Calculated properties

CsNaMg₂AsP (Imm2) by MS2 (remark: doubtful: it includes the strain energy of another functional's geometry) -> ΔH_mix relative to CsNaMg₂P₂ (P4mm) and CsNaMg₂As₂ (P4mm) 1.353 meV per atom